We ran r²SCAN on MgRuO3 (space group R3c) (remark: another spin order may be lower) and found that its net magnetic moment is 2.0 μB per formula unit.

We ran GGA-PBEsol on TiNbO4 (space group I-4m2) and found that its net moment per formula unit is 0.56 μB.

When Ge3SbTe4I (space group P3m1) is calculated with r2SCAN+rVV10, the total spin moment is 0.00 μB/formula unit.

We ran r2SCAN+rVV10 on YbCd7Al4As4S8 (space group R3m) and found that its magnetic moment is 0.00 μB/formula unit.

We ran PBEsol+SOC on Ni3Cu2Co2 (space group C2/m) (remark: another spin order may be lower) and found that its magnetic moment is 4.70 μB per formula unit.

We ran HSE on HoCsS2 (space group R-3m) (remark: not the ground state) and found that its net magnetic moment is 4.0 μB per formula unit.

When MgAl2Te4 (space group I-4) is calculated with r2SCAN+rVV10, the total magnetic moment per formula unit is 0.00 μB.

When BaMg3Ni (space group Pm-3m) is calculated with r²SCAN, the magnetic moment per formula unit is 0.36 μB.

We ran r²SCAN on TaNb2Ru3 (space group Pmma) and found that its net moment is 0.00 μB/formula unit.

When Ge3S5 (space group Pcca) is calculated with r2SCAN+rVV10, the total magnetic moment per formula unit is 0.00 μB.

When K4Li2HgS4 (space group I4/mmm) is calculated with r2SCAN+rVV10, the total magnetic moment is 0.00 μB per formula unit.

When InNb6Se2S6 (space group P-3) is calculated with r2SCAN+rVV10, the total magnetic moment is 0.00 μB/formula unit.